[PBEsol] orthorhombic Mg2Ge2C2SeS in No. 42: unit cell volume = 556.5 Å³, number of formula units Z = 4, volume per atom = 17.39 Å³
[r2SCAN+rVV10] trigonal Pb2SeCl2 in No. 164: unit cell volume = 146.9 Å³, number of formula units Z = 1
[r2SCAN+SOC] orthorhombic Ti2V3 in No. 69: unit cell volume = 295.7 Å³, number of formula units Z = 4
[r2SCAN] AgCuIn2SeS3 in P1: unit cell volume = 189.1 Å³, number of atoms in the cell = 8